| Crystal | Space group | Functional | Total moment μ_tot [μB per formula unit] | μ0M [T] |
|---|---|---|---|---|
| AcCm3(PO4)4 | Cm | r²SCAN | 7 | 0.25 |